Calculated properties

[r2SCAN meta-GGA] WTaTi₂ (No. 74): absorption of a small sphere in water (400 to 700 nm) = 14 μm²/μm³, absorption of a small sphere in water (700 to 1350 nm) = 5.3 μm²/μm³
[DFT (PBEsol)] GaInCdSe₂Te₂ (No. 5): lowest optical phonon at the zone centre (negative if imaginary) = 48.07 cm⁻¹
[r2SCAN with HSE06 band edges] Ca₂Ba₃Si₂N₆ (No. 15), O-on-N substitution (O(N)), site 8f at 0.06 0.45 0.37, in the growth that favours it most (remark: further charges may be stable): formation energy with Fermi level in mid gap = 0.26 eV
[HSE06 hybrid DFT] stannite HgCu₂GeS₄ (No. 121), -1% biaxial strain in the (110) plane: calculated smallest direct gap = 1.180 eV, energy relative to the unstrained cell = 1.689 meV/atom, mean in-plane stress, positive in tension = -1.346 GPa [expt.: unstrained HgCu2GeS4 (high-temperature orthorhombic, Pmn21): band gap 1.6 eV]
[r2SCAN meta-GGA] Sm6Bi2O7 (P-4m2): least plasma energy over polarisations = 0.01 eV, ratio of the second-greatest to the greatest of the three principal plasma energies = 1, share of sunlight that a flat surface absorbs = 55 %, transmittance of daylight through a film 10 nm thick = 94 %, plasmonic quality −ε1/ε2 at 633 nm = 0.00, reflectance at 633 nm = 37 %
[r2SCAN meta-GGA] AuLa₅ (No. 123): lattice constant a = 3.800 Å, lattice constant c = 13.84 Å, density = 7.406 g/cm³, mean distance to the nearest neighbour = 3.472 Å, mean distance from Au to its 8 nearest neighbours = 3.241 Å
[r2SCAN meta-GGA] VNbNiO₆ (No. 12): volume = 10.7 Å³ per atom
[r2SCAN meta-GGA] WTi5Al2 (P-4m2): net moment = 0.27 μB per atom